| formula | symmetry | case | method | out-of-plane strain normal to (0001) [%] |
|---|---|---|---|---|
| B2Al4P5As | P3m1, #156 | (0001)-plane biaxial strain: +0.75% | HSE | -0.324 |
| ordered Cd0.4Zn0.6S0.4Te0.6 | R3m, #160 | (0001)-plane biaxial strain: +2% | HSE | -1.276 |
| GaAlBP3 | P3m1 | -0.75% biaxial strain in the (0001) plane | r²SCAN | 0.294 |
| Gd2CN2O2 | P-3m1, #164 | (0001)-plane biaxial strain: +1.5% | GGA-PBEsol | -1.154 |
| ordered SnSe0.5S1.5 | R-3m, #166 | (0001)-plane biaxial strain: +1.2% | r²SCAN | -0.526 |